DFT results

Formula, Symmetry, Functional, Unit-cell volume (24 atoms) [Å³], Volume per atom [Å³]
Sc2LuRb3Po6, C2/m, r2SCAN, 903.3, 37.64